Cd<sub>2</sub>IrSr<sub>2</sub> (space group C2/m, No. 12)
functional: HSE06
cell volume (20 atoms): 580.4 Å³

PdAsSe (space group Immm)
functional: PBE+D3(BJ)
volume of the conventional unit cell: 215.0 Å³
number of formula units Z: 4
volume per atom: 17.91 Å³

In<sub>2</sub>SbAs (space group P-4m2, No. 115)
functional: PBEsol
unit-cell volume: 125.2 Å³
number of formula units Z: 1

RuMo3Si8 (space group Cmmm)
functional: PET-OMat-S (machine-learned potential)
volume of the conventional unit cell: 367.3 Å³
number of formula units Z: 2
volume per atom: 15.30 Å³

CrBaCsN<sub>3</sub> (space group Cmce, No. 64)
functional: r2SCAN
volume of the conventional unit cell: 929.3 Å³
number of atoms in the cell: 48

SnCuAuAg (space group P3m1, No. 156)
functional: PET-MAD-S 1.6 (machine-learned potential)
cell volume V: 72.36 Å³
number of atoms in the cell: 4
volume per atom: 18.09 Å³

Al<sub>2</sub>MgC<sub>2</sub> (space group P3m1, No. 156)
functional: r2SCAN
cell volume: 61.30 Å³
number of formula units Z: 1
volume per atom: 12.26 Å³

NbTiN<sub>2</sub> (space group P4/mmm, No. 123)
functional: optB86b-vdW
cell volume V (4 atoms): 40.48 Å³
volume per atom: 10.12 Å³

Ru<sub>2</sub>MoSi (space group P4/mmm, No. 123)
functional: PET-OMAD-S (machine-learned potential)
cell volume V (Z = 1): 53.06 Å³
volume per atom: 13.26 Å³

Zr<sub>4</sub>CS<sub>5</sub> (space group C2/m, No. 12)
functional: r2SCAN
unit cell volume: 389.6 Å³
number of formula units Z: 2
volume per atom: 19.48 Å³

Cu<sub>2</sub>Ta (space group P6/mmm, No. 191)
functional: BEEF-vdW
unit cell volume (Z = 1): 42.33 Å³

Co3S4 (space group Fd-3m)
functional: r2SCAN
unit-cell volume: 842.8 Å³
number of atoms in the cell: 56